r²SCAN run on Ag3AsO4 (P-43n) finished: unit cell volume = 231.4 Å³, number of atoms in the cell = 16
r2SCAN+U run on Cr1 F5 Pd1 (C2/c) finished: unit cell volume (Z = 4) = 365.4 Å³
r²SCAN run on hafnium (Fm-3m) finished: unit cell volume (4 atoms) = 89.17 Å³, volume per atom = 22.29 Å³
HSE run on Bi1 O1 Sc3 (Pm-3m) finished: unit cell volume = 90.19 Å³, number of formula units Z = 1
r²SCAN run on Ba3 Bi4 O9 (R32) finished: unit cell volume (hexagonal axes) = 954.0 Å³, number of atoms in the cell = 48
GGA-PBE run on C1 Ni2 V4 (Fd-3m) finished: unit cell volume = 1299 Å³, number of atoms in the cell = 112, volume per atom = 11.60 Å³
r2SCAN+rVV10 run on ordered Ba0.25Ca0.75Se (Cmmm) finished: unit cell volume (16 atoms) = 454.2 Å³
GAM run on Li2AlGaTe4 (Pc) finished: unit cell volume = 517.2 Å³, number of formula units Z = 2, volume per atom = 32.33 Å³